Calculated properties

PBE0 run on monoclinic hafnium oxide, substitutional carbon impurity at the oxygen site adjacent to a substitutional titanium impurity at the hafnium site finished: pairing energy (C_{O} (q = +4) + Ti_{Hf} (q = 0) ⇌ (C_{O}–Ti_{Hf}) (q = +4), > 0 is attractive) = 0.78 eV, pairing energy (C_{O} (q = +2) + Ti_{Hf} (q = 0) ⇌ (C_{O}–Ti_{Hf}) (q = +2), > 0 is attractive) = 1.74 eV, pairing energy (C_{O} (q = -2) + Ti_{Hf} (q = 0) ⇌ (C_{O}–Ti_{Hf}) (q = -2), > 0 is attractive) = 0.70 eV